{"formula": "manganoblödite (Na2Mn(SO4)2·4H2O)", "xc": "r²SCAN+U", "nearest neighbours (H–O) [Å]": 0.98, "nearest neighbours (S–O) [Å]": 1.47, "nearest neighbours (Mn–O) [Å]": 2.16, "nearest neighbours (Na–O) [Å]": 2.36}
{"formula": "Ca2ScNpN4", "sg": "P2/m", "xc": "DFT-r2SCAN", "nearest neighbours (Np–N) [Å]": 2.14, "nearest neighbours (Sc–N) [Å]": 2.23, "nearest neighbours (Ca–N) [Å]": 2.47}
{"formula": "Ti-Rh-Ir compound Ti4RhIr", "sg": "P4/mmm", "xc": "DFT-r2SCAN", "nearest neighbours (Ti–Ir) [Å]": 2.68, "nearest neighbours (Ti–Rh) [Å]": 2.68}
{"formula": "C7H4AsF7N4S3", "sg": "P-1", "xc": "r²SCAN+rVV10", "nearest neighbours (C–H) [Å]": 1.08, "nearest neighbours (C–N) [Å]": 1.32, "nearest neighbours (C–F) [Å]": 1.34, "nearest neighbours (C–C) [Å]": 1.38, "nearest neighbours (N–S) [Å]": 1.53, "nearest neighbours (As–F) [Å]": 1.73}
{"formula": "Ge3 Pt4 Si1 Y2", "sg": "P-4m2", "xc": "DFT-r2SCAN", "nearest neighbours (Pt–Ge) [Å]": 2.44, "nearest neighbours (Pt–Si) [Å]": 2.44, "nearest neighbours (Y–Ge) [Å]": 3.24}
{"formula": "As2 Ba1 O8 Sr2", "sg": "R-3m", "xc": "DFT-r2SCAN", "nearest neighbours (As–O) [Å]": 1.69, "nearest neighbours (Sr–O) [Å]": 2.49, "nearest neighbours (Ba–O) [Å]": 2.70}
{"formula": "Ni-Pt-Ag compound NiPt2Ag", "sg": "P4/mmm", "xc": "DFT-r2SCAN", "nearest neighbours (Ni–Pt) [Å]": 2.59, "nearest neighbours (Ag–Ag) [Å]": 2.77}
{"formula": "Ba-In-Sn compound Ba3In2Sn4", "sg": "C2/m", "xc": "DFT-r2SCAN", "nearest neighbours (In–Sn) [Å]": 2.91, "nearest neighbours (Sn–Sn) [Å]": 2.98, "nearest neighbours (Ba–Sn) [Å]": 3.44}
{"formula": "Ca-Mg-Ni compound Ca3Mg2Ni13", "sg": "R-3m", "xc": "DFT-r2SCAN", "nearest neighbours (Ni–Ni) [Å]": 2.39, "nearest neighbours (Mg–Ni) [Å]": 2.79, "nearest neighbours (Ca–Ni) [Å]": 2.83}
{"formula": "Br4 Cu2 I1", "sg": "P1", "xc": "r²SCAN+rVV10", "nearest neighbours (Cu–Br) [Å]": 2.33, "nearest neighbours (I–Br) [Å]": 2.59, "nearest neighbours (Cu–I) [Å]": 2.66}
{"formula": "palladium gold antimonide Pd9AuSb2", "sg": "P4/mmm", "xc": "DFT-r2SCAN", "nearest neighbours (Pd–Sb) [Å]": 2.74, "nearest neighbours (Pd–Pd) [Å]": 2.80, "nearest neighbours (Pd–Au) [Å]": 2.83}
{"formula": "nickel copper silicide Ni6Cu5Si", "sg": "Cmmm", "xc": "DFT-r2SCAN", "nearest neighbours (Ni–Si) [Å]": 2.33, "nearest neighbours (Ni–Cu) [Å]": 2.37}
{"formula": "Ca-Mg-Ag compound Ca5MgAg4", "sg": "P4/mmm", "xc": "DFT-r2SCAN", "nearest neighbours (Ca–Ag) [Å]": 3.17, "nearest neighbours (Ca–Mg) [Å]": 3.47}
{"formula": "tetragonal Heusler Rh2CoSb", "xc": "DFT-r2SCAN", "nearest neighbours (Rh–Co) [Å]": 2.70, "nearest neighbours (Rh–Sb) [Å]": 2.70}
{"formula": "YbAuIn", "sg": "P-62m", "xc": "DFT-r2SCAN", "nearest neighbours (Au–In) [Å]": 2.84, "nearest neighbours (Yb–Au) [Å]": 3.08}
{"formula": "CaPuPd2P2", "sg": "P-3m1", "xc": "DFT-r2SCAN", "nearest neighbours (Pd–P) [Å]": 2.41, "nearest neighbours (Pu–P) [Å]": 3.02, "nearest neighbours (Ca–Pd) [Å]": 3.08}
{"formula": "Sc-Rh-Cu-In compound Sc4RhCu2In", "sg": "R-3m", "xc": "DFT-r2SCAN", "nearest neighbours (Sc–Rh) [Å]": 2.66, "nearest neighbours (Sc–Cu) [Å]": 2.77, "nearest neighbours (Sc–In) [Å]": 2.95}
{"formula": "ScHf2Pt2", "sg": "P4/mbm", "xc": "DFT-r2SCAN", "nearest neighbours (Hf–Pt) [Å]": 2.74, "nearest neighbours (Sc–Pt) [Å]": 2.96}
{"formula": "RbNa2(O2)2", "sg": "P1", "xc": "DFT-r2SCAN", "nearest neighbours (O–O) [Å]": 1.39, "nearest neighbours (Na–O) [Å]": 2.21, "nearest neighbours (Rb–O) [Å]": 2.78}
{"formula": "F1 O4 Sb3", "sg": "P21/c", "xc": "DFT-r2SCAN", "nearest neighbours (Sb–O) [Å]": 1.97, "nearest neighbours (Sb–F) [Å]": 2.07}
{"formula": "TlAgHgCl5", "sg": "C2/c", "xc": "r²SCAN+rVV10", "nearest neighbours (Ag–Cl) [Å]": 2.46, "nearest neighbours (Hg–Cl) [Å]": 2.47, "nearest neighbours (Tl–Cl) [Å]": 3.20}
{"formula": "Y-Sn compound Y5Sn4", "sg": "Pnma", "xc": "DFT-r2SCAN", "nearest neighbours (Sn–Sn) [Å]": 3.04, "nearest neighbours (Y–Sn) [Å]": 3.07}
{"formula": "Ti-Mo-Co compound Ti6MoCo", "sg": "I4/mmm", "xc": "DFT-r2SCAN", "nearest neighbours (Ti–Co) [Å]": 2.64, "nearest neighbours (Ti–Mo) [Å]": 2.64, "nearest neighbours (Ti–Ti) [Å]": 2.88}
{"formula": "Tl2PuI4Br2", "sg": "C2/m", "xc": "r²SCAN+rVV10", "nearest neighbours (Pu–Br) [Å]": 2.73, "nearest neighbours (Pu–I) [Å]": 2.99, "nearest neighbours (Tl–Br) [Å]": 3.38}